Simulation summary

[RPBE] tetragonal C1 Ge2 Pb2 Sn1 (I-4m2): volume of the conventional unit cell (12 atoms) = 348.5 Å³
[r²SCAN] cubic Ag2 La1 Y1 (Fm-3m): unit cell volume (16 atoms) = 413.9 Å³
[PET-OMat-S (machine-learned potential)] trigonal As2 Ga2 In1 P1 (P3m1): conventional cell volume = 148.2 Å³, number of formula units Z = 1
[r2SCAN+rVV10] HfSn2O6 (Pbcn): cell volume = 434.2 Å³, number of formula units Z = 4, volume per atom = 12.06 Å³
[GGA-PBE] monoclinic Ge1 Mg2 N4 Sn1 (Pc): conventional cell volume = 210.8 Å³, number of formula units Z = 2
[r2SCAN+D3(BJ)] monoclinic Ga1 In7 Se8 (Cm): volume of the conventional unit cell (32 atoms) = 925.2 Å³
[PBEsol+D3] Sn4Pb (P-3m1): cell volume V = 132.4 Å³, number of formula units Z = 1
[WC] trigonal Mg2 S3 Te1 Zn2 (P3m1): cell volume = 189.5 Å³, number of formula units Z = 1
[r²SCAN] orthorhombic Mo1 Ru2 W3 (Amm2): unit cell volume = 182.9 Å³, number of formula units Z = 2
[PET-MAD-S 1.6 (machine-learned potential)] rhombohedral Al2 Te3 (R-3c): unit cell volume (hexagonal axes, Z = 6) = 816.8 Å³
[CHGNet 0.3.0 (machine-learned potential)] antiferrodistortive SrTiO3: unit cell volume (Z = 4) = 245.2 Å³
[r²SCAN] tetragonal Al1 Be2 Pt1 (I4/mmm): cell volume = 91.84 Å³, number of formula units Z = 2, volume per atom = 11.48 Å³
[r2SCAN+rVV10] Al2MoO6 (P21/c): unit cell volume (Z = 4) = 387.4 Å³
[r2SCAN+rVV10] rhombohedral B2 F11 Mg1 Sb1 (R3): unit cell volume (hexagonal axes, Z = 3) = 552.1 Å³
[r2SCAN+rVV10] SrCeO3 (Pnma): unit cell volume (20 atoms) = 315.6 Å³, volume per atom = 15.78 Å³
[r2SCAN+rVV10] monoclinic Cl4 La1 Na1 (C2/c): cell volume V = 621.6 Å³, number of formula units Z = 4, volume per atom = 25.90 Å³
[BLYP] cubic Cu1 F1 (F-43m): volume of the unit cell = 121.1 Å³, number of formula units Z = 4
[MACE-MPA-0 (machine-learned potential)] tetragonal PdO: unit-cell volume (4 atoms) = 51.91 Å³
[r2SCAN+U+rVV10] Ti3SBr7 (P3m1): unit cell volume = 293.0 Å³, number of formula units Z = 1, volume per atom = 26.64 Å³
[r²SCAN] tetragonal Cu1 Nb1 Si1 (P4/nmm): cell volume = 83.58 Å³, number of formula units Z = 2
[r²SCAN] AgAu5 (Cm): unit cell volume = 210.5 Å³, number of formula units Z = 2
[r²SCAN] rhombohedral Bi1 K1 P2 S6 (R3): unit-cell volume (hexagonal axes, Z = 3) = 839.7 Å³, volume per atom = 27.99 Å³
[r2SCAN+D3(BJ)] triclinic I4 O3 S1 Zr2 (P1): conventional cell volume = 278.6 Å³, number of atoms in the cell = 10
[r²SCAN] tetragonal O4 W1 Zn1 (I41/a): unit cell volume = 268.0 Å³, number of atoms in the cell = 24, volume per atom = 11.17 Å³
[r²SCAN] monoclinic Cu1 S1 Sc1 Se1 (C2/m): unit cell volume (16 atoms) = 313.4 Å³
[GGA-PBE] AgAl (Pmmn): volume of the unit cell = 67.38 Å³, number of atoms in the cell = 4, volume per atom = 16.85 Å³
[r2SCAN+rVV10] trigonal In2 S3 Se1 Y2 (P3m1): unit cell volume = 207.4 Å³, number of atoms in the cell = 8
[GGA-PBEsol] tetragonal O6 Pb2 Ti1 Zr1 (I4/m): unit cell volume = 259.0 Å³, number of atoms in the cell = 20
[PBEsol+D3] tetragonal As1 Ga5 P2 Sb2 (I-4m2): cell volume V = 475.6 Å³, number of formula units Z = 2
[r²SCAN] rhombohedral P4 Sn3 (R-3m): unit cell volume (hexagonal axes) = 510.7 Å³, number of formula units Z = 3
[r2SCAN+rVV10] monoclinic Ca1 Rb2 S4 Sn2 (C2/m): unit cell volume (18 atoms) = 514.6 Å³
[MS2] Cu3N (Pm-3m): volume of the unit cell = 54.25 Å³, number of formula units Z = 1